Calculated properties

Ca4Mg3Cu (space group P4/mmm) / r2SCAN meta-GGA / intraband plasma frequency: 5.11 eV / root mean square (RMS) electron velocity on the Fermi surface: 6.16 ×10⁵ m/s / ρ·λ: 12.9 ×10⁻¹⁶ Ω m² / ω_p,min: 4.93 eV / Drude plasma energy (maximum over directions): 5.20 eV / figure of merit ρλ along the optimal transport axis: 12.3 ×10⁻¹⁶ Ω m²
EuPd2Al3 (space group P6/mmm) / r2SCAN meta-GGA / intraband plasma frequency: 3.87 eV / root mean square (RMS) electron velocity on the Fermi surface: 3.87 ×10⁵ m/s / ρ·λ: 15.8 ×10⁻¹⁶ Ω m² / ω_p,min: 3.47 eV / Drude plasma energy (maximum over directions): 4.56 eV / figure of merit ρλ along the optimal transport axis: 12.2 ×10⁻¹⁶ Ω m²
Hf4C3S (space group R-3m) / r2SCAN meta-GGA / intraband plasma frequency: 3.44 eV / root mean square (RMS) electron velocity on the Fermi surface: 5.24 ×10⁵ m/s / ρ·λ: 24.8 ×10⁻¹⁶ Ω m² / ω_p,min: 1.91 eV / Drude plasma energy (maximum over directions): 3.99 eV / figure of merit ρλ along the optimal transport axis: 19.0 ×10⁻¹⁶ Ω m²
BaPtBi (space group P-6m2) / r2SCAN+rVV10 / intraband plasma frequency: 3.97 eV / root mean square (RMS) electron velocity on the Fermi surface: 5.37 ×10⁵ m/s / ρ·λ: 18.5 ×10⁻¹⁶ Ω m² / ω_p,min: 2.33 eV / Drude plasma energy (maximum over directions): 4.58 eV / figure of merit ρλ along the optimal transport axis: 15.2 ×10⁻¹⁶ Ω m²
TaNiGe (space group P4/nmm) / r2SCAN meta-GGA / intraband plasma frequency: 2.84 eV / root mean square (RMS) electron velocity on the Fermi surface: 3.12 ×10⁵ m/s / ρ·λ: 22.2 ×10⁻¹⁶ Ω m² / ω_p,min: 2.72 eV / Drude plasma energy (maximum over directions): 3.08 eV / figure of merit ρλ along the optimal transport axis: 21.1 ×10⁻¹⁶ Ω m²
NaCu4S4 (space group P-3m1) / r2SCAN meta-GGA / intraband plasma frequency: 2.87 eV / root mean square (RMS) electron velocity on the Fermi surface: 4.60 ×10⁵ m/s / ρ·λ: 27.9 ×10⁻¹⁶ Ω m² / ω_p,min: 0.25 eV / Drude plasma energy (maximum over directions): 3.51 eV / figure of merit ρλ along the optimal transport axis: 18.7 ×10⁻¹⁶ Ω m²
Cu7Ag (space group C2/m) / r2SCAN meta-GGA / intraband plasma frequency: 8.59 eV / root mean square (RMS) electron velocity on the Fermi surface: 11.1 ×10⁵ m/s / ρ·λ: 7.52 ×10⁻¹⁶ Ω m² / ω_p,min: 8.46 eV / Drude plasma energy (maximum over directions): 8.74 eV / figure of merit ρλ along the optimal transport axis: 7.30 ×10⁻¹⁶ Ω m²
Pd3Zn (space group Pmmn) / r2SCAN meta-GGA / intraband plasma frequency: 3.91 eV / root mean square (RMS) electron velocity on the Fermi surface: 3.38 ×10⁵ m/s / ρ·λ: 13.3 ×10⁻¹⁶ Ω m² / ω_p,min: 2.94 eV / Drude plasma energy (maximum over directions): 4.53 eV / figure of merit ρλ along the optimal transport axis: 9.83 ×10⁻¹⁶ Ω m²
LaMg8Al4 (space group I4/mmm) / r2SCAN meta-GGA / intraband plasma frequency: 4.75 eV / root mean square (RMS) electron velocity on the Fermi surface: 6.76 ×10⁵ m/s / ρ·λ: 15.8 ×10⁻¹⁶ Ω m² / ω_p,min: 3.90 eV / Drude plasma energy (maximum over directions): 6.10 eV / figure of merit ρλ along the optimal transport axis: 10.3 ×10⁻¹⁶ Ω m²
Mg3Zr2Ga3 (space group Pmmm) / r2SCAN meta-GGA / intraband plasma frequency: 4.27 eV / root mean square (RMS) electron velocity on the Fermi surface: 6.35 ×10⁵ m/s / ρ·λ: 18.7 ×10⁻¹⁶ Ω m² / ω_p,min: 3.60 eV / Drude plasma energy (maximum over directions): 4.82 eV / figure of merit ρλ along the optimal transport axis: 15.9 ×10⁻¹⁶ Ω m²
Ca2Y2Pd3 (space group R-3m) / r2SCAN meta-GGA / intraband plasma frequency: 3.40 eV / root mean square (RMS) electron velocity on the Fermi surface: 3.55 ×10⁵ m/s / ρ·λ: 16.7 ×10⁻¹⁶ Ω m² / ω_p,min: 2.96 eV / Drude plasma energy (maximum over directions): 3.60 eV / figure of merit ρλ along the optimal transport axis: 15.1 ×10⁻¹⁶ Ω m²
Lu5Re2C7 (space group Cmmm) / r2SCAN meta-GGA / intraband plasma frequency: 2.90 eV / root mean square (RMS) electron velocity on the Fermi surface: 4.78 ×10⁵ m/s / ρ·λ: 29.6 ×10⁻¹⁶ Ω m² / ω_p,min: 1.21 eV / Drude plasma energy (maximum over directions): 3.73 eV / figure of merit ρλ along the optimal transport axis: 18.6 ×10⁻¹⁶ Ω m²
KRhUS3 (space group Cmcm) / r2SCAN meta-GGA / intraband plasma frequency: 1.59 eV / root mean square (RMS) electron velocity on the Fermi surface: 2.60 ×10⁵ m/s / ρ·λ: 55.5 ×10⁻¹⁶ Ω m² / ω_p,min: 0.06 eV / Drude plasma energy (maximum over directions): 2.66 eV / figure of merit ρλ along the optimal transport axis: 20.7 ×10⁻¹⁶ Ω m²
Bi2O2(BO3) (space group Cmc21) / r2SCAN meta-GGA / intraband plasma frequency: 2.18 eV / root mean square (RMS) electron velocity on the Fermi surface: 2.91 ×10⁵ m/s / ρ·λ: 30.9 ×10⁻¹⁶ Ω m² / ω_p,min: 1.23 eV / Drude plasma energy (maximum over directions): 2.98 eV / figure of merit ρλ along the optimal transport axis: 15.6 ×10⁻¹⁶ Ω m²
1T-VSeS / r2SCAN+rVV10 / intraband plasma frequency: 1.41 eV / root mean square (RMS) electron velocity on the Fermi surface: 2.21 ×10⁵ m/s / ρ·λ: 83.5 ×10⁻¹⁶ Ω m² / ω_p,min: 0.38 eV / Drude plasma energy (maximum over directions): 1.70 eV / figure of merit ρλ along the optimal transport axis: 59.4 ×10⁻¹⁶ Ω m²
Y6CoRh5 (space group Cmmm) / r2SCAN meta-GGA / intraband plasma frequency: 3.03 eV / root mean square (RMS) electron velocity on the Fermi surface: 4.62 ×10⁵ m/s / ρ·λ: 27.6 ×10⁻¹⁶ Ω m² / ω_p,min: 2.72 eV / Drude plasma energy (maximum over directions): 3.41 eV / figure of merit ρλ along the optimal transport axis: 22.1 ×10⁻¹⁶ Ω m²